Computed values

tetragonal In2TaTi3 (P4/mmm, #123) | r²SCAN | conventional cell volume: 111.7 Å³ | number of atoms in the cell: 6
hexagonal Al3C4Zr2 (P6_3/mmc, #194) | r²SCAN | cell volume V (Z = 2): 215.6 Å³ | volume per atom: 11.98 Å³
Cu3Au-type InZr3 | r²SCAN | volume of the conventional unit cell: 89.04 Å³ | number of atoms in the cell: 4
Ni6ZnCdO14 (R3) | PET-OMAD-S (machine-learned potential) | volume of the unit cell (hexagonal axes, 66 atoms): 702.3 Å³
tetragonal Al3Ni2Ti (P4/mmm, #123) | r²SCAN | unit-cell volume: 78.87 Å³ | number of formula units Z: 1 | volume per atom: 13.15 Å³
orthorhombic Co5Ga3Ge2 (Cmcm, #63) | r²SCAN | cell volume: 516.4 Å³ | number of formula units Z: 4
monoclinic ClSTb (P2_1/c, #14) | r²SCAN+rVV10 | conventional cell volume: 293.5 Å³ | number of atoms in the cell: 12 | volume per atom: 24.46 Å³
hexagonal B4LiNb (P6/mmm, #191) | r²SCAN | unit-cell volume (6 atoms): 55.74 Å³
TlNbO2F2 (Pc) | r²SCAN+rVV10 | cell volume: 367.0 Å³ | number of formula units Z: 4 | volume per atom: 15.29 Å³
zinc-blende gallium antimonide | r²SCAN+D3(BJ) | volume of the unit cell: 227.3 Å³ | number of formula units Z: 4
monoclinic HfSe5SnTeZr (Cm, #8) | r²SCAN+rVV10+SOC | unit cell volume (Z = 2): 490.8 Å³
Rb2DyCuSe3 (P63/mmc) | r²SCAN | volume of the conventional unit cell: 400.8 Å³ | number of formula units Z: 2
tetragonal ordered Cd0.6Zn0.4Se (I-4m2, #119) | PET-OMAD-S (machine-learned potential) | unit cell volume (20 atoms): 514.3 Å³
monoclinic Ag2Ga9Mg3 (C2/m, #12) | r²SCAN | unit cell volume (28 atoms): 505.0 Å³
trigonal BaCoO6Ta (P312, #149) | MACE-MPA-0 (machine-learned potential) | unit-cell volume (9 atoms): 133.9 Å³ | volume per atom: 14.87 Å³
Na2OsSe4 (P-62m) | PBE | unit cell volume: 467.3 Å³ | number of atoms in the cell: 21
K2AuNbO4 (P-6m2) | PBEsol | volume of the conventional unit cell (8 atoms): 134.7 Å³
Y5Hf3N8 (R-3m) | PBEsol | cell volume V (hexagonal axes, Z = 3): 623.5 Å³ | volume per atom: 12.99 Å³
cubic LiPt7 (Fm-3m, #225) | LDA | conventional cell volume (32 atoms): 456.8 Å³ | volume per atom: 14.27 Å³
monoclinic O2RbSb (C2/c, #15) | r²SCAN+D4 | cell volume (16 atoms): 329.7 Å³
monoclinic GaIn2N4Sc (C2/m, #12) | r²SCAN | volume of the unit cell: 185.8 Å³ | number of atoms in the cell: 16
rhombohedral Cl8Na3SnTl3 (R-3m, #166) | r²SCAN+rVV10 | volume of the unit cell (hexagonal axes, 45 atoms): 1271 Å³
zinc-blende SiGe (F-43m) | PET-OMat-S (machine-learned potential) | unit cell volume: 175.6 Å³ | number of formula units Z: 4
rhombohedral HfNa2O6W (R-3, #148) | r²SCAN | unit cell volume (hexagonal axes): 359.1 Å³ | number of atoms in the cell: 30